First-principles data

MoP4 (C2/c, #15) / r²SCAN / principal component of the electric field gradient at the molybdenum site: 9.48 ×10²¹ V/m² / EFG asymmetry parameter η at the Mo site: 0.14 / absolute value of eQV_zz/h at the molybdenum nucleus: 5.04 MHz / highest nuclear quadrupole resonance frequency of molybdenum: 1.51 MHz
LaRh3Sb (Imma, #74) / r²SCAN / principal component of the electric field gradient at the lanthanum site: -6.31 ×10²¹ V/m² / EFG asymmetry parameter η at the La site: 0.18 / absolute value of eQV_zz/h at the lanthanum nucleus: 31.4 MHz / highest nuclear quadrupole resonance frequency of lanthanum: 6.71 MHz / principal component of the electric field gradient at the antimony site: 16.8 ×10²¹ V/m² / EFG asymmetry parameter η at the Sb site: 0.06